With DFT-HSE06, we obtain for TmAgSn in P6$_{3}$mc a undoped conductivity over relaxation time (300 K) of 98 ×10¹⁸ per Ω m s, a undoped conductivity over relaxation time (600 K) of 98 ×10¹⁸ per Ω m s and a undoped conductivity over relaxation time (900 K) of 99 ×10¹⁸ per Ω m s.
With r²SCAN+SOC, we obtain for Cu2ZrS3 in C2/m (remark: The undoped crystal's own electrons and holes change the coefficient by 10 μV/K or more up to 10¹⁸ per cm³ at 600 K and up to 10¹⁹ at 900 K, and the second set's often at heavier doping and lower temperature too. Those values, of which some even have their sign reversed, hang on the gap, and on giving electrons and holes the same relaxation time. r2SCAN usually makes a gap too narrow) a undoped conductivity over relaxation time (best conducting, 600 K) of 0.022 ×10¹⁸ per Ω m s, a undoped conductivity over relaxation time (best conducting, 900 K) of 0.38 ×10¹⁸ per Ω m s, a undoped conductivity over relaxation time (second, 600 K) of 0.0083 ×10¹⁸ per Ω m s, a undoped conductivity over relaxation time (second, 900 K) of 0.13 ×10¹⁸ per Ω m s, a undoped conductivity over relaxation time (third, 600 K) of 0.0028 ×10¹⁸ per Ω m s and a undoped conductivity over relaxation time (third, 900 K) of 0.045 ×10¹⁸ per Ω m s.
With r²SCAN+SOC, we obtain for Y3In3TiS8 in R-3m (remark: The undoped crystal's own electrons and holes change the coefficient by 10 μV/K or more up to 10¹⁹ per cm³ at 300 K, up to 10¹⁹ at 600 K and up to 10²⁰ at 900 K, and the second set's often at heavier doping and lower temperature too. Those values hang on the gap, and on giving electrons and holes the same relaxation time. r2SCAN usually makes a gap too narrow. HSE06 gives these bands a gap of 0.30 eV) a undoped conductivity over relaxation time (300 K) of 1.3 ×10¹⁸ per Ω m s, a undoped conductivity over relaxation time (600 K) of 3.3 ×10¹⁸ per Ω m s and a undoped conductivity over relaxation time (900 K) of 6.1 ×10¹⁸ per Ω m s.
Calculations on orthorhombic PdSe2 in Pbca with r²SCAN+SOC (remark: The undoped crystal's own electrons and holes change the coefficient by 10 μV/K or more up to 10²⁰ per cm³ at 300 K, up to 10²⁰ at 600 K and up to 10²⁰ at 900 K, and the second set's often at heavier doping and lower temperature too. Those values, of which some even have their sign reversed, hang on the overlap, and on giving electrons and holes the same relaxation time. r2SCAN can close a real gap. HSE06 gives these bands a gap of 0.57 eV) yield a undoped conductivity over relaxation time (300 K) of 2.9 ×10¹⁸ per Ω m s, a undoped conductivity over relaxation time (600 K) of 7.0 ×10¹⁸ per Ω m s and a undoped conductivity over relaxation time (900 K) of 12 ×10¹⁸ per Ω m s.
Calculations on IrN$_{2}$ (iridium pernitride) in P2$_{1}$/c with r²SCAN+SOC (remark: The undoped crystal's own electrons and holes change the coefficient by 10 μV/K or more up to 10¹⁹ per cm³ at 600 K and up to 10²⁰ at 900 K, and the second set's often at heavier doping and lower temperature too. Those values hang on the gap, and on giving electrons and holes the same relaxation time. r2SCAN usually makes a gap too narrow. HSE06 gives these bands a gap of 1.10 eV) yield a undoped conductivity over relaxation time (third, 300 K) of 0.00036 ×10¹⁸ per Ω m s, a undoped conductivity over relaxation time (third, 600 K) of 0.13 ×10¹⁸ per Ω m s and a undoped conductivity over relaxation time (third, 900 K) of 1.1 ×10¹⁸ per Ω m s.
Calculations on ThGeTe in I4/mmm with HSE06+SOC yield a undoped conductivity over relaxation time (300 K) of 110 ×10¹⁸ per Ω m s, a undoped conductivity over relaxation time (600 K) of 160 ×10¹⁸ per Ω m s and a undoped conductivity over relaxation time (900 K) of 200 ×10¹⁸ per Ω m s.
Calculations on Cd5TeS4 in I-4m2 with r²SCAN+SOC (remark: The undoped crystal's own electrons and holes change the coefficient by 10 μV/K or more up to 10¹⁸ per cm³ at 900 K, and the second set's often at heavier doping and lower temperature too. Those values hang on the gap, and on giving electrons and holes the same relaxation time. r2SCAN usually makes a gap too narrow. HSE06 gives these bands a gap of 1.21 eV) yield a undoped conductivity over relaxation time (600 K) of 0.0019 ×10¹⁸ per Ω m s and a undoped conductivity over relaxation time (900 K) of 0.048 ×10¹⁸ per Ω m s.
With HSE06+SOC, we obtain for GeSb$_{2}$Te$_{4}$ (GST124) in R3m a undoped conductivity over relaxation time (a, 300 K) of 3.5 ×10¹⁸ per Ω m s, a undoped conductivity over relaxation time (a, 600 K) of 5.8 ×10¹⁸ per Ω m s, a undoped conductivity over relaxation time (a, 900 K) of 8.2 ×10¹⁸ per Ω m s, a undoped conductivity over relaxation time (c, 300 K) of 1.5 ×10¹⁸ per Ω m s, a undoped conductivity over relaxation time (c, 600 K) of 2.1 ×10¹⁸ per Ω m s and a undoped conductivity over relaxation time (c, 900 K) of 2.8 ×10¹⁸ per Ω m s.
With HSE06+SOC, we obtain for Ba2MgP2 in Cmc21 a undoped conductivity over relaxation time (a, 900 K) of 0.00062 ×10¹⁸ per Ω m s, a undoped conductivity over relaxation time (b, 900 K) of 0.00017 ×10¹⁸ per Ω m s and a undoped conductivity over relaxation time (c, 900 K) of 0.00024 ×10¹⁸ per Ω m s.
With r²SCAN+SOC, we obtain for HfIr$_{3}$B$_{4}$ in P6$_{3}$/m (remark: The undoped crystal's own electrons and holes change the coefficient by 10 μV/K or more up to 10²¹ per cm³ at 300 K, up to 10²¹ at 600 K and up to 10²¹ at 900 K, and the second set's often at heavier doping and lower temperature too. Those values, of which some even have their sign reversed, hang on the overlap, and on giving electrons and holes the same relaxation time. r2SCAN can close a real gap. HSE06 gives these bands no gap) a undoped conductivity over relaxation time (300 K) of 160 ×10¹⁸ per Ω m s, a undoped conductivity over relaxation time (600 K) of 150 ×10¹⁸ per Ω m s and a undoped conductivity over relaxation time (900 K) of 140 ×10¹⁸ per Ω m s.
Calculations on Cu$_{2}$HgSnS$_{4}$ in Pmn2$_{1}$ with HSE06+SOC yield a undoped conductivity over relaxation time (a, 600 K) of 0.0028 ×10¹⁸ per Ω m s, a undoped conductivity over relaxation time (a, 900 K) of 0.058 ×10¹⁸ per Ω m s, a undoped conductivity over relaxation time (b, 600 K) of 0.0033 ×10¹⁸ per Ω m s, a undoped conductivity over relaxation time (b, 900 K) of 0.067 ×10¹⁸ per Ω m s, a undoped conductivity over relaxation time (c, 600 K) of 0.0034 ×10¹⁸ per Ω m s and a undoped conductivity over relaxation time (c, 900 K) of 0.071 ×10¹⁸ per Ω m s.
With HSE06+SOC, we obtain for YAgSi in P$\bar{6}$2m a undoped conductivity over relaxation time (300 K) of 31 ×10¹⁸ per Ω m s, a undoped conductivity over relaxation time (600 K) of 35 ×10¹⁸ per Ω m s and a undoped conductivity over relaxation time (900 K) of 41 ×10¹⁸ per Ω m s.
Calculations on LiMg$_{2}$Ga in Fm$\bar{3}$m with r²SCAN+SOC (remark: The undoped crystal's own electrons and holes change the coefficient by 10 μV/K or more up to 10²¹ per cm³ at 300 K, up to 10²¹ at 600 K and up to 10²¹ at 900 K, and the second set's often at heavier doping and lower temperature too. Those values, of which some even have their sign reversed, hang on the overlap, and on giving electrons and holes the same relaxation time. r2SCAN can close a real gap. HSE06 gives these bands no gap) yield a undoped conductivity over relaxation time (300 K) of 290 ×10¹⁸ per Ω m s, a undoped conductivity over relaxation time (600 K) of 290 ×10¹⁸ per Ω m s and a undoped conductivity over relaxation time (900 K) of 300 ×10¹⁸ per Ω m s.
Calculations on vacancy-ordered double perovskite rubidium hexabromostannate with r²SCAN+SOC yield a undoped conductivity over relaxation time (900 K) of 0.00081 ×10¹⁸ per Ω m s.
With HSE06+SOC, we obtain for BaAg$_{2}$GeSe$_{4}$ in I222 a undoped conductivity over relaxation time (a, 600 K) of 0.00038 ×10¹⁸ per Ω m s, a undoped conductivity over relaxation time (a, 900 K) of 0.015 ×10¹⁸ per Ω m s, a undoped conductivity over relaxation time (b, 600 K) of 0.00034 ×10¹⁸ per Ω m s, a undoped conductivity over relaxation time (b, 900 K) of 0.013 ×10¹⁸ per Ω m s, a undoped conductivity over relaxation time (c, 600 K) of 0.00027 ×10¹⁸ per Ω m s and a undoped conductivity over relaxation time (c, 900 K) of 0.010 ×10¹⁸ per Ω m s.
With r²SCAN+SOC, we obtain for Y$_{6}$NiBr$_{10}$ in P$\bar{1}$ (remark: The undoped crystal's own electrons and holes change the coefficient by 10 μV/K or more up to 10¹⁹ per cm³ at 600 K and up to 10²⁰ at 900 K, and the second set's often at heavier doping and lower temperature too. Those values, of which some even have their sign reversed, hang on the gap, and on giving electrons and holes the same relaxation time. r2SCAN usually makes a gap too narrow. HSE06 gives these bands a gap of 0.86 eV) a undoped conductivity over relaxation time (300 K) of 4e-05 ×10¹⁸ per Ω m s, a undoped conductivity over relaxation time (600 K) of 0.033 ×10¹⁸ per Ω m s and a undoped conductivity over relaxation time (900 K) of 0.36 ×10¹⁸ per Ω m s.
With r²SCAN+SOC, we obtain for Ca$_{3}$Mg$_{2}$Cu$_{2}$As$_{4}$ in P$\bar{3}$m1 (remark: The undoped crystal's own electrons and holes change the coefficient by 10 μV/K or more up to 10¹⁸ per cm³ at 600 K and up to 10¹⁹ at 900 K, and the second set's often at heavier doping and lower temperature too. Those values hang on the gap, and on giving electrons and holes the same relaxation time. r2SCAN usually makes a gap too narrow. HSE06 gives these bands a gap of 0.87 eV) a undoped conductivity over relaxation time (a, 300 K) of 0.00016 ×10¹⁸ per Ω m s, a undoped conductivity over relaxation time (a, 600 K) of 0.074 ×10¹⁸ per Ω m s, a undoped conductivity over relaxation time (a, 900 K) of 0.73 ×10¹⁸ per Ω m s, a undoped conductivity over relaxation time (c, 300 K) of 9.2e-06 ×10¹⁸ per Ω m s, a undoped conductivity over relaxation time (c, 600 K) of 0.0038 ×10¹⁸ per Ω m s and a undoped conductivity over relaxation time (c, 900 K) of 0.036 ×10¹⁸ per Ω m s.
With r²SCAN+SOC, we obtain for triclinic AuN2Te in P-1 (remark: The undoped crystal's own electrons and holes change the coefficient by 10 μV/K or more up to 10¹⁸ per cm³ at 600 K and up to 10¹⁹ at 900 K, and the second set's often at heavier doping and lower temperature too. Those values hang on the gap, and on giving electrons and holes the same relaxation time. r2SCAN usually makes a gap too narrow. HSE06 gives these bands a gap of 1.13 eV) a undoped conductivity over relaxation time (600 K) of 0.0053 ×10¹⁸ per Ω m s and a undoped conductivity over relaxation time (900 K) of 0.11 ×10¹⁸ per Ω m s.
With r²SCAN+SOC, we obtain for ZrS$_{2}$ (zirconium(IV) sulfide) in R$\bar{3}$m (remark: The undoped crystal's own electrons and holes change the coefficient by 10 μV/K or more up to 10¹⁸ per cm³ at 900 K, and the second set's often at heavier doping and lower temperature too. Those values hang on the gap, and on giving electrons and holes the same relaxation time. r2SCAN usually makes a gap too narrow. HSE06 gives these bands a gap of 1.58 eV) a undoped conductivity over relaxation time (a, 600 K) of 0.00034 ×10¹⁸ per Ω m s, a undoped conductivity over relaxation time (a, 900 K) of 0.022 ×10¹⁸ per Ω m s, a undoped conductivity over relaxation time (c, 600 K) of 0.00041 ×10¹⁸ per Ω m s and a undoped conductivity over relaxation time (c, 900 K) of 0.023 ×10¹⁸ per Ω m s.
Calculations on InAsSe$_{3}$ in C2/m with r²SCAN+SOC (remark: The undoped crystal's own electrons and holes change the coefficient by 10 μV/K or more up to 10¹⁹ per cm³ at 600 K and up to 10²⁰ at 900 K, and the second set's often at heavier doping and lower temperature too. Those values, of which some even have their sign reversed, hang on the gap, and on giving electrons and holes the same relaxation time. r2SCAN usually makes a gap too narrow. HSE06 gives these bands a gap of 0.87 eV) yield a undoped conductivity over relaxation time (best conducting, 300 K) of 0.0037 ×10¹⁸ per Ω m s, a undoped conductivity over relaxation time (best conducting, 600 K) of 0.53 ×10¹⁸ per Ω m s, a undoped conductivity over relaxation time (best conducting, 900 K) of 3.3 ×10¹⁸ per Ω m s, a undoped conductivity over relaxation time (second, 300 K) of 0.00083 ×10¹⁸ per Ω m s, a undoped conductivity over relaxation time (second, 600 K) of 0.11 ×10¹⁸ per Ω m s and a undoped conductivity over relaxation time (second, 900 K) of 0.58 ×10¹⁸ per Ω m s.
With r²SCAN+SOC, we obtain for MoTe4Br in P-1 (remark: The undoped crystal's own electrons and holes change the coefficient by 10 μV/K or more up to 10¹⁹ per cm³ at 900 K, and the second set's often at heavier doping and lower temperature too. Those values, of which some even have their sign reversed, hang on the gap, and on giving electrons and holes the same relaxation time. r2SCAN usually makes a gap too narrow. HSE06 gives these bands a gap of 1.29 eV) a undoped conductivity over relaxation time (best conducting, 600 K) of 0.0025 ×10¹⁸ per Ω m s, a undoped conductivity over relaxation time (best conducting, 900 K) of 0.083 ×10¹⁸ per Ω m s, a undoped conductivity over relaxation time (second, 600 K) of 0.00097 ×10¹⁸ per Ω m s, a undoped conductivity over relaxation time (second, 900 K) of 0.032 ×10¹⁸ per Ω m s, a undoped conductivity over relaxation time (third, 600 K) of 0.00073 ×10¹⁸ per Ω m s and a undoped conductivity over relaxation time (third, 900 K) of 0.027 ×10¹⁸ per Ω m s.
With HSE06+SOC, we obtain for AgMg$_{2}$InSe$_{4}$ in Cm a undoped conductivity over relaxation time (600 K) of 8.7e-05 ×10¹⁸ per Ω m s and a undoped conductivity over relaxation time (900 K) of 0.0060 ×10¹⁸ per Ω m s.
Calculations on α-ruthenium tetraphosphide with r²SCAN+SOC (remark: The undoped crystal's own electrons and holes change the coefficient by 10 μV/K or more up to 10¹⁹ per cm³ at 900 K, and the second set's often at heavier doping and lower temperature too. Those values hang on the gap, and on giving electrons and holes the same relaxation time. r2SCAN usually makes a gap too narrow. HSE06 gives these bands a gap of 1.49 eV) yield a undoped conductivity over relaxation time (600 K) of 0.0022 ×10¹⁸ per Ω m s and a undoped conductivity over relaxation time (900 K) of 0.089 ×10¹⁸ per Ω m s.
Calculations on Cd$_{2}$TeSe in P$\bar{4}$m2 with r²SCAN+SOC (remark: The undoped crystal's own electrons and holes change the coefficient by 10 μV/K or more up to 10¹⁸ per cm³ at 900 K, and the second set's often at heavier doping and lower temperature too. Those values hang on the gap, and on giving electrons and holes the same relaxation time. r2SCAN usually makes a gap too narrow. HSE06 gives these bands a gap of 1.11 eV) yield a undoped conductivity over relaxation time (600 K) of 0.0019 ×10¹⁸ per Ω m s and a undoped conductivity over relaxation time (900 K) of 0.042 ×10¹⁸ per Ω m s.